First-principles data

ordered Ba0.5Sr1.5Zn (P4mm, no. 99) / PBEsol+D3(BJ) / volume of the conventional unit cell 204.9 Å³ / number of atoms in the cell 6
lithium formate monohydrate (LiCH3O3) / MACE-MPA-0+D3(BJ) (machine-learned potential) / volume of the conventional unit cell 318.6 Å³ / number of atoms in the cell 32